ScAsO₄(001) surface (space group Cmcm, No. 63) (outermost layer a half-occupied layer of Sc, subsurface O, from the bulk band edges) was studied in r²SCAN, where its conduction band minimum below the vacuum level equals 2.46 eV.